We ran r²SCAN on BaZnGeSe4 [Ama2] and found that its unit-cell volume is 821.8 Å³, its number of atoms in the cell is 28 and its volume per atom is 29.35 Å³. When TlSe-type GaInSe2 is calculated with BEEF-vdW, the unit-cell volume is 443.9 Å³ and the number of formula units Z is 4. We ran r²SCAN on Ba2ZnSi2O7 [C2/c] and found that its unit-cell volume (Z = 4) is 714.7 Å³. When In5AlCa [P4/mmm] is calculated with AM05, the unit-cell volume is 174.9 Å³ and the number of formula units Z is 1. We ran MS-B86bl on ZnV3 [Cmmm] and found that its unit-cell volume is 107.8 Å³, its number of atoms in the cell is 8 and its volume per atom is 13.47 Å³. When PtCu2 [Cmcm] is calculated with GGA-PBEsol, the unit-cell volume (Z = 4) is 152.5 Å³. We ran optB86b-vdW on Cd2RbBO3Br2 [R32] and found that its unit-cell volume (hexagonal axes) is 735.4 Å³ and its number of atoms in the cell is 27. When Fe5Ga3N [I4mm] is calculated with SevenNet-0 (machine-learned potential), the unit-cell volume (Z = 2) is 209.6 Å³. When GaLuRb2Br6 [R-3] is calculated with PET-OMAD-S (machine-learned potential), the unit-cell volume (hexagonal axes) is 1026 Å³, the number of formula units Z is 3 and the volume per atom is 34.21 Å³. We ran r²SCAN-L on chalcopyrite MgSiP2 [I-42d] and found that its unit-cell volume (16 atoms) is 330.4 Å³ and its volume per atom is 20.65 Å³. When Ga2Ir2Cd [P4/mbm] is calculated with rMS-RPBEl, the unit-cell volume (Z = 2) is 154.1 Å³ and the volume per atom is 15.41 Å³. When Pd6Te3Se [R3] is calculated with r²SCAN, the unit-cell volume (hexagonal axes) is 625.6 Å³ and the number of formula units Z is 3. We ran PET-OMat-S (machine-learned potential) on AlIn3As4 [Pm] and found that its unit-cell volume is 224.0 Å³ and its number of formula units Z is 1. When MnThB4 [Cmmm] is calculated with r²SCAN, the unit-cell volume (Z = 4) is 258.0 Å³. When WC-type niobium mononitride is calculated with r²SCAN, the unit-cell volume is 21.72 Å³, the number of atoms in the cell is 2 and the volume per atom is 10.86 Å³. We ran r²SCAN on BeLi2O2 [Ibam] and found that its unit-cell volume is 151.6 Å³ and its number of atoms in the cell is 20.